{"formula": "CsLiCeS3", "sg": "P21/m", "xc": "r²SCAN+rVV10", "principal component of the electric field gradient at the cesium site [×10²¹ V/m²]": -6.09, "asymmetry parameter of the electric field gradient at Cs": 0.72, "magnitude of the Cs quadrupole coupling constant [MHz]": 0.505, "Cs NQR frequency ν_NQR (highest line) [MHz]": 0.102, "principal component of the electric field gradient at the lithium site [×10²¹ V/m²]": 0.051, "asymmetry parameter of the electric field gradient at Li": 0.87}
{"formula": "Ba2MgCuZn2", "sg": "Ibam", "xc": "r2SCAN meta-GGA", "principal component of the electric field gradient at the zinc site [×10²¹ V/m²]": 1.98, "asymmetry parameter of the electric field gradient at Zn": 0.85, "magnitude of the Zn quadrupole coupling constant [MHz]": 5.84, "Zn NQR frequency ν_NQR (highest line) [MHz]": 1.58}